Simulation summary

| Formula | Symmetry | System | Functional | Result |
|---|---|---|---|---|
| Sr-Ca-Rh compound Sr4Ca3Rh2 | C2/m, no. 12 | - | r2SCAN meta-GGA | Vzz at the Rh nucleus 2.87 ×10²¹ V/m²; electric field gradient asymmetry η at the rhodium nucleus 0.81 |
| honeycomb Na2IrO3 | - | - | HSE06+D3 | cell volume per atom 10.8 Å3/atom |
| barium palladium germanide BaPd5Ge2 | Immm, no. 71 | - | r2SCAN meta-GGA | elastic constant C11 132 GPa; elastic constant C12 75.8 GPa; elastic constant C13 66.3 GPa; elastic constant C22 198 GPa; elastic constant C23 67.3 GPa; elastic constant C33 132 GPa |
| LaSc4Al5 | P4/mmm | - | r2SCAN meta-GGA | real part of the relative permittivity at 633 nm -2.5; imaginary relative permittivity (2nk) at 633 nm 27 |
| Mg-Zr-Zn compound MgZrZn2 | P4/mmm, no. 123 | - | r²SCAN+SOC | density of electronic states g(E) within roughly 0.2 eV on either side of the Fermi level 0.481 states/eV per atom; average vF 5.456 10⁵ m/s |
| Zn3Mo2O9 (001) (P21/m)/TeO3 (11-20) (R-3c) stack | - | - | r²SCAN+rVV10 | work of separation 1.51 J/m^2; minimum interfacial distance 1.89 angstrom; interface dipole -0.784 eV |
| Nb-Ru-Cu compound Nb3Ru4Cu | I4/mmm, no. 139 | biaxial ε∥ = -1.2%, (001) plane | HSE06 hybrid DFT | calculated energy band gap 0.00 eV |
| GaAl2B2P5 | R3m | - | r2SCAN meta-GGA | electron band mass 0.40 m0 |